When AuBO3 [P2_1/c] is calculated with r2SCAN+rVV10, the electron effective mass is 1.10 m_e.

We ran r2SCAN+U on CaVP2O7 [P-1] and found that its electron density of states mass is 0.54 m_e, its effective density of conduction states at 300 K is 1e+19 per cm³, its distance to the next conduction band of its spin is 0.27 eV, its hole density of states mass is 22 m_e, its effective density of valence states at 300 K is 2.7e+21 per cm³ and its distance to the next valence band of its spin is 0.00 eV.